DFT results

Pd2Ta5Mo2N6 (space group #160) by r2SCAN+rVV10 → elastic shear modulus 121 GPa, Young's modulus E 320 GPa
Sr2GaTaO6 (space group I4/m), Ho on Sr's site by HSE06 (remark: further charges may be stable; 4f levels left out) → charge-state transition level (+1/0) referenced to the VBM 5.06 eV, charge-state transition level (+1/0) under the CBM 0.60 eV
LuRuIrGa2 (space group I-4m2) by PBEsol → average DOS within approximately ±0.2 eV of the Fermi level 0.425 states/eV per atom, Voigt–Reuss–Hill shear modulus 21.32 GPa, VRH-averaged elastic modulus E 60.97 GPa, C11 175.0 GPa, C12 117.6 GPa, C13 133.9 GPa
Mo2ReSSe5 (space group #8), atomically thin sheet, 2 layers thick by HISS (remark: doubtful) → workfunction 4.13 eV
Ti3N2S (space group #194) by r2SCAN → absolute value of the nuclear quadrupole coupling constant of sulfur 6.33 MHz, highest nuclear quadrupole resonance frequency of sulfur 3.17 MHz
CdBeTe2 (space group I-42d) by HSE06 → computed energy gap 2.66 eV
beta-TeO2, p-type transport by HSE06 with spin–orbit coupling → maximum PF/τ at 300 K 9.5 ×10¹⁰ W/(m K² s), maximum PF/τ at 600 K 29 ×10¹⁰ W/(m K² s), maximum PF/τ at 900 K 46 ×10¹⁰ W/(m K² s)
LaMgNiGe2 (space group #129) by r2SCAN → worst-axis ρ0λ 73.6 ×10⁻¹⁶ Ω m²
CsRb3K2I6 (space group C2/m) by r2SCAN+rVV10 → K–I nearest-neighbor distance 3.54 Å, Rb–I nearest-neighbor distance 3.56 Å, Cs–I nearest-neighbor distance 3.72 Å
stannite Cu2ZnSiTe4 (space group #121), p-type transport by r2SCAN with spin–orbit coupling (remark: The undoped crystal's own electrons and holes change the coefficient by 10 μV/K or more up to 10¹⁹ per cm³ at 600 K and up to 10¹⁹ at 900 K, and the second set's often at heavier doping and lower temperature too. Those values, of which some even have their sign reversed, hang on the gap, and on giving electrons and holes the same relaxation time. r2SCAN usually makes a gap too narrow. HSE06 gives these bands a gap of 0.84 eV) → maximum PF/τ at 300 K 5.3 ×10¹⁰ W/(m K² s), maximum PF/τ at 600 K 21 ×10¹⁰ W/(m K² s), maximum PF/τ at 900 K 44 ×10¹⁰ W/(m K² s)
InAl3P2As2 (space group Cmm2), on the lattice of GaAl3P2As2 by r2SCAN → computed energy gap 1.61 eV
orthorhombic Zn2SnO4(001) [spinel (100)] on an orthorhombic MoO3(100) substrate by r2SCAN+rVV10 with HSE06 band edges → VBO (Zn2SnO4 − MoO3) 1.74 eV, CBO (Zn2SnO4 − MoO3) 1.35 eV
NaCeAgSe3 (space group #11) by r2SCAN+rVV10 → cell volume per atom 25.5 Å³ per atom
CsRb2Sn2F7 (space group #12) by r2SCAN with spin–orbit coupling → valence-band spin splitting 0.00 meV, VB spin-splitting coefficient α 0.00 eV Å, magnitude of the conduction-band spin splitting 0.00 meV, linear spin-splitting coefficient of the conduction band 0.00 eV Å
GdO(OH) (space group P21/m) by r2SCAN → magnetic moment 0.00 μB per atom
V2WRu (space group #123) by r2SCAN → CIE L* 82, CIELAB red-green coordinate a* 0.00, CIELAB yellow-blue coordinate b* -1, colour coordinate C* (CIELAB) 1